DFT results

With HSE03, we obtain for the (010) face of NiRh₂ in Pmmn (slab thickness = 9.2 Å) a computed energy gap of 0.00 eV. Calculations on Y3IrAl3Ge2 in P-62m with r²SCAN yield an yttrium 4d occupation number per atom of 2.1, a band center ε_4d − EF of occupied Y states of -2.87 eV, an iridium 5d occupation number per atom of 8.1, a band center ε_5d − EF of occupied Ir states of -3.32 eV, an aluminum 3p occupation number per atom of 2.1 and a band center ε_3p − EF of occupied Al states of -3.80 eV. With GGA-PBEsol, we obtain for the (120) face of As₄Nb₅ in I4/m a surface energy γ of 1.35 J/m². With GGA-PBEsol, we obtain for Al₂Cr₃Ga₂ in Cmmm a computed energy gap of 0.00 eV. With r²SCAN, we obtain for B₄Mn₂Mo in Immm a bulk modulus B of 261 GPa. With r²SCAN, we obtain for Al₃HO₅ in C2/c a bulk modulus B of 243 GPa. With r²SCAN, we obtain for NbRh3 in P63/mmc a Bader volume averaged over Nb sites of 12.0 Å3 and a Bader volume averaged over Rh sites of 15.3 Å3. Calculations on ScRh₃(100) (Pm3̄m)/NiSb(101̄0) (P6₃/mmc), coincidence cell 4 with r2SCAN+rVV10 yield a work of separation (WoS) of 3.04 J/m², a shortest interatomic distance across the interface of 2.46 Å and a Φ(ScRh₃) − Φ(NiSb) of 0.161 eV. With GGA-PBEsol, we obtain for NiAs-type RhBi in P63/mmc a lowest zone-centre optic mode frequency (negative when imaginary) of 101.4 1/cm. Calculations on RuTi₃ in Immm with r²SCAN (remark: metallic, and in good metals electrons carry most of the heat) yield an electronic thermal conductivity LσT at 300 K (Wiedemann–Franz) of 17 W/m-K, a K/μ of 1.92, a speed of sound (longitudinal) of 6.38 km s⁻¹, a shear-wave speed cs of 3.54 km s⁻¹, an average sound velocity of 3.94 km s⁻¹, a T_Debye of 469 K and a glass limit of κ_lat of 1.2 W/m-K. Calculations on NiTe₂Ti in P3m1 with r2SCAN+rVV10 yield a volume per atom of 21.8 Å3/atom. With HSE06+SOC, we obtain for CB electrons in palladium diselenide in C2/c a thermopower S with 1e+18 carriers/cm³ at 900 K of -223 uV/K, a thermopower S with 1e+19 carriers/cm³ at 900 K of -385 uV/K, a thermopower S with 1e+20 carriers/cm³ at 900 K of -264 uV/K and a thermopower S with 1e+21 carriers/cm³ at 900 K of -100 uV/K. With r²SCAN, we obtain for B₃Cr₅ in I4/mcm a ΔEf of -0.28 eV/atom. Experiment gives it a formation enthalpy of -248.9 kJ/mol (tetragonal, 298 K). With Boltzmann equation in the hybrid HSE06, we obtain for Cu₆GeO₂₂Ta₆Ti in R3̄ (temperature: 300) an average κL at 300 K (HSE06, BTE) of 1.46 W/m-K, a smallest eigenvalue of κ_lat (HSE06, phonon BTE, T = 300 K) of 1.43 W/m-K, a max-to-min anisotropy ratio of the phonon thermal conductivity at 300 K from HSE06 BTE calculations of 1.08, a mean phonon Γ/ω (HSE06, 300 K) of 6.7 % and a proportion of κ_lat carried by interband phonon tunnelling at 300 K in HSE06 of 51 %. With HSE06, we obtain for Ba₂CsF₁₁Ti₂ in I4̄m2 a computed energy gap of 3.24 eV. With r2SCAN+rVV10, we obtain for Pt(111) on Mo2N(100) (anti-anatase structure) (remark: this method failed its lab check) an interfacial cleavage energy of 4.13 J/m², a work of adhesion Wad (at most 2γ_metal) of 4.13 J/m² and a Young's contact angle of 15 degrees. Calculations on AgMnTe₃ in R3̄ with r2SCAN+rVV10 yield a distance between the nearest manganese and tellurium atoms of 2.69 Å and a distance between the nearest silver and tellurium atoms of 2.79 Å. With r²SCAN, we obtain for ordered CuIn₀.₅Ga₀.₅S₂ in I4̄ an ordinary refractive index of 2.814 and a n (E ∥ c) of 2.799. Calculations on Hf3WCN3 in Amm2 with LDA yield a density of electronic states g(E) within roughly 0.2 eV on either side of the Fermi level of 0.316 states/eV per atom. Calculations on Au₆SrZn in P4/mmm with r²SCAN yield a resistivity × MFP, worst axis of 16.3 ×10⁻¹⁶ Ω m². With r2SCAN with HSE06 band edges, we obtain for Bi2O2(SO4) in C2/c a p-type Fermi-level pinning energy relative to the valence band maximum of 1.07 eV. With r²SCAN, we obtain for V2GeC in P63/mmc a resistivity × MFP, worst axis of 11.9 ×10⁻¹⁶ Ω m². Calculations on ZrMnPd14 in P4/mmm with r²SCAN yield a ΔEf of -0.32 eV/atom. With r²SCAN, we obtain for Al₂As₅CuSi₂ in C2 a volume per atom of 21.4 Å3/atom. With r²SCAN, we obtain for GeLa₂S₅ in P2₁/c a mean net atomic charge of La from Bader analysis of 1.96 e, a mean net atomic charge of Ge from Bader analysis of 1.43 e and a mean net atomic charge of S from Bader analysis of -1.07 e. With HSE06, we obtain for CsF₈Rb₂U in I4̄m2 a magnitude of the largest U magnetic moment within atomic spheres of 0.88 Bohr magnetons. Calculations on NbRu₆Si₄W in I4/mmm (pressure: 4 GPa) with HISS yield a computed energy gap of 0.00 eV. Calculations on F₁₄O₁₀Re₄Xe₃ in P1̄ with r2SCAN+rVV10 yield a computed lowest direct bandgap including spin-orbit interaction of 2.04 eV. Calculations on HgMg₂Sn in Fm3̄m with LDA yield a ΔEf of -0.24 eV/atom. Calculations on F₉NaO₂W₂ in P2/c with r2SCAN+rVV10 yield a convex hull distance ΔE_hull of 0.0 meV per atom, an atomization energy per atom of 5.12 eV/atom, a density of 4.80 g/cm3 and an energy of formation including the spin-orbit interaction of -2.859 eV/atom. With r²SCAN, we obtain for Al₃GeSc₂ in R3̄m a distance between the nearest aluminum and germanium atoms of 2.65 Å and a distance between the nearest scandium and aluminum atoms of 3.09 Å. Calculations on Lu substituting for Eu (site 2 of 2) in Eu2SiS4 in P21/m (25% Lu) with HSE06 (remark: doubtful) yield a net magnetic moment of the simulation cell (spin only) of 21 Bohr magnetons and a largest atomic spin magnetic moment of 6.713 Bohr magnetons.